Compound; Space group; Functional; Remark; Result
LaCu4Zn2; I4/mmm; r2SCAN; -; "Im ε_inter at ħω = 3 eV 13; Im ε_inter at ħω = 5 eV 8.0"
K2AcBiSe4 (potassium actinium bismuth selenide); P2/m; HSE06; doubtful; effective mass of electrons 0.30 mₑ
K2SrPbO4 (potassium strontium lead oxide); P2/m; r2SCAN; -; "electron DOS mass mde 0.39 mₑ; 300 K effective density of conduction-band states NC 6.1e+18 cm⁻³; energy difference between the first and second conduction bands 3.89 eV; mh* 3.0 mₑ; hole density-of-states effective mass 4.4 mₑ; Nv at 300 K 2.3e+20 cm⁻³"
YbOsO3 (ytterbium osmium oxide); Cmcm; r2SCAN; -; "spontaneous magnetization 0.13 T; spin polarization P at the Fermi energy -82 %"